Computed values

Calculations on BaCaGe (space group Pnma) with r²SCAN yield a phonon entropy at 50 K of 22.2 J/(mol K), a phonon entropy at 100 K of 55.8 J/(mol K), a phonon entropy at 200 K of 101.4 J/(mol K), a phonon entropy at 298 K of 130.2 J/(mol K), a phonon entropy at 600 K of 181.5 J/(mol K) and a phonon entropy at 1000 K of 219.6 J/(mol K).
With r2SCAN+rVV10, we obtain for AgCuIn2Te4 (space group I-42m) a phonon entropy at 50 K of 73.6 J/(mol K), a phonon entropy at 100 K of 164.0 J/(mol K), a phonon entropy at 200 K of 285.6 J/(mol K), a phonon entropy at 298 K of 361.6 J/(mol K), a phonon entropy at 600 K of 499.2 J/(mol K) and a phonon entropy at 1000 K of 600.8 J/(mol K).
With r²SCAN, we obtain for Al5Ni2Zr (space group I4/mmm) a phonon entropy at 50 K of 7.2 J/(mol K), a phonon entropy at 100 K of 41.6 J/(mol K), a phonon entropy at 200 K of 125.6 J/(mol K), a phonon entropy at 298 K of 192.0 J/(mol K), a phonon entropy at 600 K of 322.4 J/(mol K) and a phonon entropy at 1000 K of 422.4 J/(mol K).
Calculations on CaO4 (space group P2/m) with r2SCAN+rVV10 yield a phonon entropy at 50 K of 20.5 J/(mol K), a phonon entropy at 100 K of 52.5 J/(mol K), a phonon entropy at 200 K of 105.5 J/(mol K), a phonon entropy at 298 K of 144.0 J/(mol K), a phonon entropy at 600 K of 219.5 J/(mol K) and a phonon entropy at 1000 K of 279.5 J/(mol K).
Calculations on VFeSb (space group F-43m) with r²SCAN yield a phonon entropy at 50 K of 6.6 J/(mol K), a phonon entropy at 100 K of 25.2 J/(mol K), a phonon entropy at 200 K of 62.1 J/(mol K), a phonon entropy at 298 K of 88.5 J/(mol K), a phonon entropy at 600 K of 138.6 J/(mol K) and a phonon entropy at 1000 K of 176.4 J/(mol K).
With r²SCAN, we obtain for InS6Y3 (space group Pnnm) a phonon entropy at 50 K of 24 J/(mol K), a phonon entropy at 100 K of 89 J/(mol K), a phonon entropy at 200 K of 212 J/(mol K), a phonon entropy at 298 K of 300 J/(mol K), a phonon entropy at 600 K of 466 J/(mol K) and a phonon entropy at 1000 K of 592 J/(mol K).
With r2SCAN+rVV10, we obtain for Cu2ScTe4Y (space group P2/m) a phonon entropy at 50 K of 53.6 J/(mol K), a phonon entropy at 100 K of 138.4 J/(mol K), a phonon entropy at 200 K of 257.6 J/(mol K), a phonon entropy at 298 K of 332.8 J/(mol K), a phonon entropy at 600 K of 470.4 J/(mol K) and a phonon entropy at 1000 K of 571.2 J/(mol K).
Calculations on BaCaCo2F8 (space group P-1) with r2SCAN+U yield a phonon entropy at 50 K of 30 J/(mol K), a phonon entropy at 100 K of 96 J/(mol K), a phonon entropy at 200 K of 226 J/(mol K), a phonon entropy at 298 K of 324 J/(mol K), a phonon entropy at 600 K of 520 J/(mol K) and a phonon entropy at 1000 K of 670 J/(mol K).